Calculated properties

cubic Hf-Ir-Co-Ga compound HfIrCoGa (F-43m)
functional: PET-OMat-S (machine-learned potential)
volume of the conventional unit cell: 240.4 Å³
number of atoms in the cell: 16
volume per atom: 15.03 Å³

tetragonal manganese boride Mn<sub>2</sub>B (I4/mcm)
functional: DFT-LDA
volume of the conventional unit cell (12 atoms): 99.81 Å³

trigonal In<sub>3</sub>SeCl<sub>7</sub> (P3m1)
functional: r2SCAN+rVV10
volume of the conventional unit cell: 290.7 Å³
number of atoms in the cell: 11

rhombohedral LaFeO<sub>3</sub>
functional: BEEF-vdW
remark: doubtful
volume of the conventional unit cell (hexagonal axes, 30 atoms): 360.6 Å³

rhombohedral barium lanthanum niobium oxide Ba<sub>2</sub>LaNbO<sub>6</sub> (R-3)
functional: DFT (PBEsol)
volume of the conventional unit cell (hexagonal axes, Z = 3): 474.9 Å³
volume per atom: 15.83 Å³

rhombohedral strontium manganese hafnium oxide SrMnHf<sub>2</sub>O<sub>6</sub> (R3)
functional: r2SCAN+U
volume of the conventional unit cell (hexagonal axes): 389.4 Å³
number of formula units Z: 3

Sb(NS2)8(AsF6)7F6 (C2/m)
functional: rev-vdW-DF2
volume of the conventional unit cell (160 atoms): 2570 Å³

tetragonal Y-Mg-Zn compound Y<sub>2</sub>MgZn (P4/mmm)
functional: r2SCAN meta-GGA
volume of the conventional unit cell (4 atoms): 100.7 Å³

InGaO<sub>3</sub> II
functional: r2SCAN meta-GGA
volume of the conventional unit cell (Z = 2): 115.0 Å³
volume per atom: 11.50 Å³

orthorhombic Au-Sn-In compound Au<sub>4</sub>SnIn (Cmmm)
functional: PET-OMat-S (machine-learned potential)
volume of the conventional unit cell (Z = 2): 244.5 Å³
volume per atom: 20.38 Å³

monoclinic cesium telluride Cs<sub>2</sub>Te<sub>5</sub> (C2/m)
functional: r2SCAN meta-GGA
volume of the conventional unit cell: 612.0 Å³
number of formula units Z: 2
volume per atom: 43.72 Å³

tetragonal lithium barium phosphide Li<sub>2</sub>BaP<sub>2</sub> (I4/mmm)
functional: SCAN
volume of the conventional unit cell: 198.6 Å³
number of atoms in the cell: 10

hexagonal Ni<sub>3</sub>GeSi (P-6m2)
functional: DFT (PBEsol)
volume of the conventional unit cell (5 atoms): 60.61 Å³

Lu5In3 (P63/mcm)
functional: BEEF-vdW
volume of the conventional unit cell (16 atoms): 442.1 Å³

Mn5Co3 (Im-3m)
functional: r2SCAN meta-GGA
volume of the conventional unit cell (Z = 2): 194.9 Å³

wolframite InNbO<sub>4</sub>
functional: DFT (PBEsol)
volume of the conventional unit cell (12 atoms): 144.5 Å³
volume per atom: 12.05 Å³

cubic Co-Ni compound CoNi (Pm-3m)
functional: DFT (PBEsol)
volume of the conventional unit cell: 21.05 Å³
number of atoms in the cell: 2

orthorhombic barium yttrium copper oxide Ba<sub>2</sub>YCu<sub>3</sub>O<sub>7</sub> (Pmmm)
functional: MS2
volume of the conventional unit cell: 171.9 Å³
number of formula units Z: 1

orthorhombic ClF<sub>3</sub> (Cmc2<sub>1</sub>)
functional: r2SCAN+D3(BJ)
remark: doubtful: it relaxed to a cell whose proportions differ from the given one's by over 8%
volume of the conventional unit cell (Z = 4): 235.3 Å³

LaY4ScO9 (Cm)
functional: SevenNet-0 (machine-learned potential)
volume of the conventional unit cell: 423.2 Å³
number of atoms in the cell: 30
volume per atom: 14.11 Å³

orthorhombic lead niobium oxide PbNb<sub>2</sub>O<sub>6</sub> (Pmma)
functional: r2SCAN meta-GGA
volume of the conventional unit cell: 257.1 Å³
number of formula units Z: 2

triclinic Ba<sub>3</sub>SrSb<sub>4</sub>H<sub>4</sub> (P1)
functional: PET-OMat-S (machine-learned potential)
volume of the conventional unit cell: 343.0 Å³
number of formula units Z: 1
volume per atom: 28.58 Å³

orthorhombic copper gallium aluminum sulfide Cu<sub>2</sub>GaAlS<sub>4</sub> (Ama2)
functional: DFT (PBEsol)
remark: doubtful: it relaxed to a cell whose proportions differ from the given one's by over 8%
volume of the conventional unit cell: 582.6 Å³
number of formula units Z: 4

monoclinic In<sub>3</sub>AlGaN<sub>2</sub>As<sub>3</sub> (Cm)
functional: DFT (PBE)
volume of the conventional unit cell (Z = 2): 415.6 Å³